Computed values

| Compound | Symmetry | Theory | Result |
|---|---|---|---|
| CuAu-ordered In₀.₅Ga₀.₅Sb | - | r²SCAN+rVV10 | nearest neighbours (Ga–Sb) 2.67 Å; nearest neighbours (In–Sb) 2.80 Å |
| H1 Sb1 | C2/m, No. 12 | r²SCAN+rVV10 | nearest neighbours (H–H) 0.75 Å; nearest neighbours (Sb–Sb) 2.86 Å |
| RbAlS₃ (rubidium aluminum sulfide) | Cc, No. 9 | r²SCAN+rVV10 | nearest neighbours (S–S) 2.11 Å; nearest neighbours (Al–S) 2.23 Å; nearest neighbours (Rb–S) 3.31 Å |
| Ag₄AuZn₄ intermetallic | I4/mmm, No. 139 | DFT (r2SCAN) | nearest neighbours (Ag–Zn) 2.69 Å; nearest neighbours (Au–Zn) 2.76 Å |